Task: estimate the r2SCAN meta-GGA result for AsNi2 in No. 129.
Answer: ħω_p 5.04 eV, square root of the mean-square Fermi velocity 3.69 ×10⁵ m/s, product of resistivity and mean free path 7.83 ×10⁻¹⁶ Ω m², minimum plasma energy ħω_p 4.66 eV, maximum plasma frequency 5.22 eV and resistivity scaling figure of merit ρλ for the best axis 7.44 ×10⁻¹⁶ Ω m²

Q: What does r2SCAN meta-GGA give for Y2PdO4 in Pbca?
A: The Y RMS displacement per axis at 0 K is 0.036 angstrom, the Pd RMS displacement per axis at 0 K is 0.034 angstrom and the O RMS displacement per axis at 0 K is 0.055 angstrom.

Q: What does r2SCAN meta-GGA give for Mn2Si in No. 194?
A: The product of resistivity and electron mean free path along the least favourable axis is 16.1 ×10⁻¹⁶ Ω m² and the degree of spin polarization of the current is 85 %.

Q: What does r2SCAN meta-GGA give for AlMoSb in No. 107?
A: The ħω_p is 1.23 eV, the square root of the mean-square Fermi velocity is 3.16 ×10⁵ m/s, the product of resistivity and mean free path is 107 ×10⁻¹⁶ Ω m², the minimum plasma energy ħω_p is 1.18 eV, the maximum plasma frequency is 1.34 eV and the resistivity scaling figure of merit ρλ for the best axis is 90.1 ×10⁻¹⁶ Ω m².